First-principles data

r²SCAN predicts that Ca₂Mg₃CdNiS₇ [Pc] has a magnetic moment per formula unit of 0.00 μB.